Calculated properties

When α-MoSi2 (I4/mmm) is calculated with DFT-PBEsol, the unit-cell volume (6 atoms) is 79.62 Å³.
When monoclinic Fe2Ni5Pd2 (C2/m) is calculated with DFT (r2SCAN), the unit-cell volume is 214.4 Å³ and the number of formula units Z is 2.
When Sc3Mn2PtGe3 (Amm2) is calculated with DFT (r2SCAN), the unit-cell volume (Z = 2) is 309.4 Å³ and the volume per atom is 17.19 Å³.
We ran DFT (r2SCAN) on wurtzite-stannite Cu2MgSiS4 and found that its unit-cell volume (16 atoms) is 298.1 Å³.
When orthorhombic InCuNiSn (Pmm2) is calculated with DFT-PBEsol, the unit-cell volume is 135.4 Å³, the number of formula units Z is 2 and the volume per atom is 16.93 Å³.
We ran DFT (r2SCAN) on cubic CoIr3 (Pm-3m) and found that its unit-cell volume is 53.47 Å³ and its number of formula units Z is 1.
We ran EAM (force field) on A15 wolfram and found that its unit-cell volume (8 atoms) is 132.7 Å³.
We ran DFT-PBEsol on triclinic Tm7TiTa8C16 (P-1) and found that its unit-cell volume (32 atoms) is 390.7 Å³.
When trigonal Mo2IrAl9 (P312) is calculated with hybrid DFT (HSE06), the unit-cell volume is 178.7 Å³ and the number of atoms in the cell is 12.
We ran DFT-PBEsol on tetragonal Ta6HgAu (P4/mmm) and found that its unit-cell volume is 284.3 Å³, its number of formula units Z is 2 and its volume per atom is 17.77 Å³.
We ran r2SCAN+U on orthorhombic Rb2CoO3 (Cmce) and found that its unit-cell volume is 910.1 Å³, its number of formula units Z is 8 and its volume per atom is 18.96 Å³.
We ran DFT-PBEsol on orthorhombic barium tin tetrafluoride (Amm2) and found that its unit-cell volume (12 atoms) is 223.3 Å³.
We ran SevenNet-l3i5 (machine-learned potential) on trigonal SrSbAs (P3m1) (remark: doubtful) and found that its unit-cell volume is 93.66 Å³ and its number of formula units Z is 1.
We ran DFT (r2SCAN) on body-centered cubic niobium metal and found that its unit-cell volume (2 atoms) is 36.09 Å³ and its volume per atom is 18.05 Å³.
We ran hybrid DFT (HSE06) on orthorhombic Sc3Hf2TaIr6 (Cmmm) and found that its unit-cell volume (Z = 2) is 403.0 Å³ and its volume per atom is 16.79 Å³.
When monoclinic Hf9N8Te8 (Pm) is calculated with DFT (r2SCAN), the unit-cell volume is 582.0 Å³, the number of atoms in the cell is 25 and the volume per atom is 23.28 Å³.